Simulation summary

KO₃Br (R3m), (0001) biaxial strain, ε = +2.4%; HSE06@PBE; computed VBM–CBM gap: 5.14 eV
TeO₂ (P2₁/c); r2SCAN+D4; computed VBM–CBM gap: 3.31 eV [expt.: TeO2 (P41212): optical gap 3.5 eV]